Computed values

Li₂AlInSeS₃ in No. 1 was studied in PET-OMat-S (machine-learned potential), where its arithmetic mean of the Voigt and Reuss shear moduli equals 19.31 GPa, its E_VRH equals 49.70 GPa, its highest zone-center phonon frequency of the computed cell equals 413.2 1/cm, its excess enthalpy over a mechanical mixture of C2 Li₂Al₂SeS₃ and C2 Li₂In₂SeS₃ equals -0.854 meV atom⁻¹, its ν (Hill average) equals 0.287 and its polycrystalline longitudinal sound velocity equals 4.604 km/s. Within r2SCAN, IrPd₃Ga₄ in No. 146 is found to have a calculated energy gap of 0.0 eV. Within r2SCAN, CaMg₂Ga₆ in No. 191 is found to have a spectral width of the hyperbolic regime of 0.00 eV and an absorptive part ε2 of the interband dielectric function averaged from 800 to 2500 nm of 27. Within r2SCAN, Dy₅Ga₃ in No. 140 is found to have a ΔEf of -0.6 eV atom⁻¹. Within r2SCAN, Mn₂Ga₅ in No. 127 is found to have a one-dimensional r.m.s. amplitude of vibration of manganese atoms at 298 K of 0.076 Å and a one-dimensional r.m.s. amplitude of vibration of gallium atoms at 298 K of 0.086 Å. ordered Sn₀.₂Si₀.₃Ge₀.₅ in No. 160 (+1.5% shear strain between [0001] and [1-100]) was studied in r2SCAN, where its softest optical mode frequency at q = 0 (negative if unstable) equals 39.84 1/cm. Within r2SCAN, monoclinic NdAl₃(BO₃)₄ in No. 15 is found to have an average second-order on-site IFC of Nd atoms of 235 N/m, an average second-order on-site IFC of Al atoms of 310 N/m, an average second-order on-site IFC of B atoms of 638 N/m and an average second-order on-site IFC of O atoms of 375 N/m. Sm₂Be₂GeO₇ in No. 113 (at 600 K) was studied in r2SCAN, where its lattice thermal conductivity (kL) equals 3.6 W/m-K, its lattice thermal conductivity without isotope scattering equals 3.6 W/m-K, its lattice thermal conductivity at a grain size of 100 nm equals 2.6 W/m-K, its lattice thermal diffusivity equals 1.1 mm²/s, its ρc_v equals 3.25 MJ/(m³ K) and its heat-capacity-weighted anharmonic linewidth (% of frequency) equals 3.9. Within r2SCAN+U, NdVO3 in P-1 is found to have a C11 of 303 GPa, a C12 of 155 GPa, a C13 of 128 GPa, a C22 of 252 GPa, a C23 of 126 GPa and a C33 of 307 GPa. PbSnTe₂ in No. 160 was studied in GW (G0W0 from r2SCAN), where its calculated direct gap Eg^dir equals 1.33 eV, its renormalisation factor Z at the valence-band maximum equals 0.77 and its Z(CBM) equals 0.78. Within r2SCAN, YPt₅ in No. 191 is found to have an Im ε_inter at ħω = 3 eV of 12 and an Im ε_inter at ħω = 5 eV of 7.2. Within r2SCAN, La2YO3 in P-3m1 is found to have a mean atomic volume of 16 Å³/atom.